Computed values

1. luzonite-type In$_3$GaAs$_4$ [P-43m], carbon substituting for arsenic (CAs): r2SCAN+rVV10 with HSE06 band edges trap level E$_t$ − E$_v$ (0/-) 0.03 eV, trap depth E$_c$ − E$_t$ (0/-) 0.55 eV